{"compound": "hexagonal indium(I) selenide", "space_group": "P6₃/mmc", "method": "r²SCAN", "cell volume [Å³]": 168.0, "number of formula units Z": 2}